Simulation summary

crystal	space group	theory	unit-cell volume (12 atoms) [Å³]
Ni3InSn2	Cmmm	HSE	203.2